First-principles data

Cl2 Hf1 O6 P2 in P-3m1 by r2SCAN+D3(BJ) => unit-cell volume (11 atoms) 170.9 Å³
antifluorite potassium hexachloroplatinate(IV) in Fm-3m by PET-MAD-S 1.6 (machine-learned potential) => volume of the unit cell 942.9 Å³, number of atoms in the cell 36
Ag4 La1 Lu3 O4 in I4mm by MACE-MPA-0 (machine-learned potential) => volume of the unit cell (24 atoms) 447.1 Å³
CuNiS2 in Cmc21 by r2SCAN+rVV10 => conventional cell volume (Z = 4) 257.9 Å³
zirconium dioxide (ZrO2) in C2/m by SevenNet-l3i5 (machine-learned potential) => unit cell volume (Z = 8) 369.2 Å³, volume per atom 15.39 Å³
Si3 Sn1 in R3 by PET-OMAD-S (machine-learned potential) => conventional cell volume (hexagonal axes) 831.0 Å³, number of formula units Z 9, volume per atom 23.08 Å³
lithium orthovanadate (Li3VO4) in I4/mmm by PBEsol => unit-cell volume 128.4 Å³, number of formula units Z 2
Bi2 Ca1 O4 in C2/c by r2SCAN => conventional cell volume (112 atoms) 1978 Å³